B3LYP predicts that CaZn15Be16Se32 in I-4, #82 has a volume of the unit cell (128 atoms) of 2675 Å³ and a volume per atom of 20.90 Å³.
r2SCANh gives CuMg23W7ReO48 in P1, #1 a volume of the unit cell (Z = 1) of 810.4 Å³.
PBE+D3 gives trigonal tellurium in P3121, #152 a volume of the unit cell (3 atoms) of 101.5 Å³ and a volume per atom of 33.82 Å³.
DFT-PBEsol gives B2 MgAg a volume of the unit cell (2 atoms) of 35.37 Å³ and a volume per atom of 17.68 Å³.